Calculated properties

With r2SCAN+U, we obtain for LiCr2Cl6 (space group C2, No. 5) a magnetic moment of 7.00 μB/formula unit.